Computed values

Compound  Space group  Case  expt.  Method  Result
cesium yttrium selenide (CsYSe2)  P6_3/mmc, hexagonal  -  -  HSE06  calculated min. direct gap 3.48 eV; calculated electronic band gap Eg with SOC included 2.55 eV; calculated smallest direct gap including spin–orbit coupling (SOC) 3.37 eV
strontium magnesium nitride (SrMg2N2)  P-3m1, trigonal  -  -  r²SCAN  calculated min. direct gap 2.42 eV
C2H6MnO6P2  P-1  -  -  HSE06  calculated min. direct gap 5.86 eV
KHF  C2/m  -  -  HSE06  calculated min. direct gap 8.24 eV; calculated electronic band gap Eg with SOC included 8.05 eV
BaBAsS4  Pnma  -  -  r2SCAN+rVV10  calculated min. direct gap 2.72 eV
Ba-Sr-Au-Bi compound BaSrAuBi  F-43m, cubic  -  -  HSE06  calculated min. direct gap 1.16 eV; calculated electronic band gap Eg with SOC included 0.53 eV; calculated smallest direct gap including spin–orbit coupling (SOC) 0.78 eV
alpha-NaFeO2-type CeKS2  -  -  -  GW (G₀W₀@HSE06)  calculated min. direct gap 2.09 eV; energy separation between the spin-up and spin-down valence band maxima 2.20 eV; abs(E_CBM↑ − E_CBM↓) 0.13 eV; quasiparticle renormalization factor Z at the VBM 0.70; renormalisation factor Z at the conduction-band minimum 0.81
monoclinic Ga2S3  -  -  band gap = 3.4 eV  HSE06  calculated min. direct gap 2.96 eV
Hg3AsS4Br  P6_3mc, hexagonal  geometry optimized with r2SCAN  -  evGW0  calculated min. direct gap 3.05 eV
YbSeO3F  P-1, triclinic  -  -  r²SCAN  calculated min. direct gap 0.75 eV; calculated electronic band gap Eg with SOC included 0.71 eV
Sr3Ag2Br8  C2/m  -  -  r2SCAN+rVV10  calculated min. direct gap 3.21 eV
Fe9F31  P1  -  -  HSE06  calculated min. direct gap 5.15 eV; density 3.38 g/cc; signed distance to the hull of all other phases (positive above) 57 meV atom⁻¹
GeReSeS2  P2_1/c, monoclinic  -  -  HSE06  calculated min. direct gap 1.04 eV; calculated electronic band gap Eg with SOC included 0.84 eV
Ba3SbBO3  P6_3/mmc, hexagonal  -  -  r2SCAN+rVV10  calculated min. direct gap 1.99 eV; calculated electronic band gap Eg with SOC included 1.85 eV
magnesium zinc tungsten oxide (MgZn2WO6)  R3, rhombohedral  -  -  r²SCAN  calculated min. direct gap 3.34 eV; calculated electronic band gap Eg with SOC included 2.97 eV
Cu3FrSeS  P3m1, trigonal  -  -  HSE06  calculated min. direct gap 2.65 eV; calculated electronic band gap Eg with SOC included 2.58 eV; calculated smallest direct gap including spin–orbit coupling (SOC) 2.60 eV